DFT results

La2Mg4PtCu (space group Amm2) | r2SCAN | conventional cell volume (Z = 2): 375.2 Å³
Ba3ZrTi2O9 (space group P4/mmm) | r2SCAN | conventional cell volume: 202.7 Å³ | number of formula units Z: 1
Ag3HS2 (space group R-3m) | r2SCAN | conventional cell volume (hexagonal axes): 371.0 Å³ | number of atoms in the cell: 18
Al7As3Sb4 (space group R3) | PET-MAD-S 1.6 (machine-learned potential) | conventional cell volume (hexagonal axes, Z = 3): 1114 Å³ | volume per atom: 26.53 Å³
Be5Zr (space group P6/mmm) | PET-OMAD-S (machine-learned potential) | conventional cell volume: 61.47 Å³ | number of formula units Z: 1
Cd2Zn2Hg2S3Se3 (space group P1) | MACE-MPA-0 (machine-learned potential) | conventional cell volume: 314.4 Å³ | number of atoms in the cell: 12
strontium dioxide (space group Immm) | PBEsol | conventional cell volume (6 atoms): 89.38 Å³
ZnAlBTe4 (space group I-4) | B1WC | conventional cell volume: 383.0 Å³ | number of atoms in the cell: 14
Sr2NH (space group R-3m) | r2SCANh | conventional cell volume (hexagonal axes): 237.1 Å³ | number of formula units Z: 3 | volume per atom: 19.76 Å³
zirconium trisulphide (space group P2_1/m) | HSE06+D3 | conventional cell volume: 168.8 Å³ | number of atoms in the cell: 8
Y3O4At (space group P4/mmm) | HSE06 | conventional cell volume: 147.1 Å³ | number of atoms in the cell: 8 | volume per atom: 18.39 Å³
molybdenum monocarbide (space group P6_3/mmc) | LDA | conventional cell volume: 46.28 Å³ | number of formula units Z: 2
InGa3PBi3 (space group Pmm2) | PET-OMat-S (machine-learned potential) | conventional cell volume (8 atoms): 253.1 Å³
PbZrO3 (space group P4mm) | LDA | conventional cell volume: 70.51 Å³ | number of atoms in the cell: 5
ZrTa2MoB4 (space group Pmm2) | PBEsol | conventional cell volume (8 atoms): 90.58 Å³
K4Ge(P2S6)2 (space group C2/c) | r2SCAN+D3 | conventional cell volume (84 atoms): 2123 Å³
CaAgTeCl (space group R-3m) | PET-MAD-S 1.6+D3(BJ) (machine-learned potential) | conventional cell volume (hexagonal axes, 24 atoms): 625.9 Å³
ScGaN2 (space group Cm) | PBEsol | conventional cell volume (16 atoms): 197.9 Å³ | volume per atom: 12.37 Å³
MnPt (space group Pmma) | optPBE-vdW | conventional cell volume: 58.91 Å³ | number of atoms in the cell: 4 | volume per atom: 14.73 Å³
KCuScSe3 (space group Cmcm) | r2SCAN+rVV10 | conventional cell volume (24 atoms): 568.6 Å³
Pb2NbTiO6 (space group Pmm2) | PBE | conventional cell volume (Z = 1): 131.4 Å³
La2CoAg (space group P2_1/m) | r2SCAN | conventional cell volume (8 atoms): 207.2 Å³ | volume per atom: 25.90 Å³
Ta2CoNi3 (space group R-3m) | LDA | conventional cell volume (hexagonal axes, Z = 3): 218.0 Å³ | volume per atom: 12.11 Å³
YAg2 (space group I4/mmm) | MACE-MPA-0 (a learned potential that was trained on PBE), at its own relaxed structure and not DFT's | conventional cell volume: 130.8 Å³ | number of atoms in the cell: 6 | volume per atom: 21.80 Å³
LuCuS2 (space group R3m) | r2SCAN | conventional cell volume (hexagonal axes, 12 atoms): 240.1 Å³
Co8Pt3 (space group C2/m) | r2SCAN+rVV10 | conventional cell volume (22 atoms): 265.8 Å³
Pd3Al (space group Pm-3m) | OFR2 | conventional cell volume (4 atoms): 57.18 Å³
Ta3AlC2 (space group P6_3/mmc) | PBEsol | conventional cell volume (Z = 2): 156.5 Å³
HfZrGeTiO8 (space group I-4) | SevenNet-0 (machine-learned potential) | conventional cell volume: 259.0 Å³ | number of formula units Z: 2
BeCd3Se4 (space group P-43m) | PET-OMat-S+D3(BJ) (machine-learned potential) | conventional cell volume (8 atoms): 201.1 Å³ | volume per atom: 25.14 Å³
CsBiTe2 (space group R3m) | HSE06 | conventional cell volume (hexagonal axes): 493.4 Å³ | number of formula units Z: 3
NbWS4 (space group P-6m2) | LDA | conventional cell volume: 105.3 Å³ | number of atoms in the cell: 6